DFT results

formula	symmetry	method	frequency of the strongest IR mode [cm⁻¹]	intensity of the strongest IR band [km/mol]	total intensity of the IR-active modes [km/mol]	largest ω$_{LO}$ among the polar modes [cm⁻¹]
tetragonal NaInTe$_{2}$	I4/mcm	r²SCAN+rVV10 and r²SCAN	90	283	724	183
Cr(SO4)F	C2/c	r²SCAN+U and HSE06	1101	1825	6284	1270
olivine Fe$_{2}$SiS$_{4}$	-	r²SCAN and HSE06	533	659	2838	573
Y3CoO6	Cmc21	r²SCAN+U and HSE06	351	1593	8384	712
triclinic Cd$_{2}$P$_{2}$O$_{7}$	P-1	r²SCAN	1058	1471	7335	1211
monoclinic MgMn$_{2}$Ge$_{4}$O$_{12}$	C2	r²SCAN+U and HSE06	713	1834	14237	963
orthorhombic SrLaAgTe$_{3}$	Cmcm	r²SCAN+rVV10 and r²SCAN	121	215	1035	164
GeSi7	P-43m	r²SCAN	440	1.18	2.05	506